Simulation summary

* YZnAsO (R-3m): r2SCAN heat capacity at constant volume (50 K) 22.8 J/(mol K), heat capacity at constant volume (100 K) 53.2 J/(mol K), heat capacity at constant volume (200 K) 80.4 J/(mol K), heat capacity at constant volume (298 K) 89.6 J/(mol K), heat capacity at constant volume (600 K) 97.2 J/(mol K), heat capacity at constant volume (1000 K) 98.8 J/(mol K)
* Ca2Pd2Al (C2/c): r2SCAN heat capacity at constant volume (50 K) 40.0 J/(mol K), heat capacity at constant volume (100 K) 84.0 J/(mol K), heat capacity at constant volume (200 K) 111.0 J/(mol K), heat capacity at constant volume (298 K) 118.0 J/(mol K), heat capacity at constant volume (600 K) 123.0 J/(mol K), heat capacity at constant volume (1000 K) 124.0 J/(mol K)
* ruthenium monoboride (RuB) (P-6m2): r2SCAN heat capacity at constant volume (50 K) 2.4 J/(mol K), heat capacity at constant volume (100 K) 11.8 J/(mol K), heat capacity at constant volume (200 K) 27.8 J/(mol K), heat capacity at constant volume (298 K) 36.8 J/(mol K), heat capacity at constant volume (600 K) 45.8 J/(mol K), heat capacity at constant volume (1000 K) 48.4 J/(mol K)
* UH4C8O6 (P-1): r²SCAN+rVV10 heat capacity at constant volume (50 K) 49 J/(mol K), heat capacity at constant volume (100 K) 101 J/(mol K), heat capacity at constant volume (200 K) 169 J/(mol K), heat capacity at constant volume (298 K) 220 J/(mol K), heat capacity at constant volume (600 K) 334 J/(mol K), heat capacity at constant volume (1000 K) 399 J/(mol K)
* NiTe2 (Pa-3): r2SCAN heat capacity at constant volume (50 K) 31.2 J/(mol K), heat capacity at constant volume (100 K) 57.6 J/(mol K), heat capacity at constant volume (200 K) 69.9 J/(mol K), heat capacity at constant volume (298 K) 72.6 J/(mol K), heat capacity at constant volume (600 K) 74.4 J/(mol K), heat capacity at constant volume (1000 K) 74.7 J/(mol K) [lab value: NiTe2 (P-3m1): heat capacity = 76.08 J/(mol K) (301.47 K)]
* Al2VO5 (Cmcm): r²SCAN+U heat capacity at constant volume (50 K) 8.8 J/(mol K), heat capacity at constant volume (100 K) 37.6 J/(mol K), heat capacity at constant volume (200 K) 96.8 J/(mol K), heat capacity at constant volume (298 K) 135.2 J/(mol K), heat capacity at constant volume (600 K) 178.4 J/(mol K), heat capacity at constant volume (1000 K) 191.2 J/(mol K)
* SrTaO3 (Pnma): r2SCAN heat capacity at constant volume (50 K) 22.5 J/(mol K), heat capacity at constant volume (100 K) 51.0 J/(mol K), heat capacity at constant volume (200 K) 84.5 J/(mol K), heat capacity at constant volume (298 K) 101.0 J/(mol K), heat capacity at constant volume (600 K) 117.5 J/(mol K), heat capacity at constant volume (1000 K) 122.0 J/(mol K)
* Co20Al3B6 (Fm-3m): r2SCAN heat capacity at constant volume (50 K) 72 J/(mol K), heat capacity at constant volume (100 K) 273 J/(mol K), heat capacity at constant volume (200 K) 508 J/(mol K), heat capacity at constant volume (298 K) 606 J/(mol K), heat capacity at constant volume (600 K) 690 J/(mol K), heat capacity at constant volume (1000 K) 710 J/(mol K)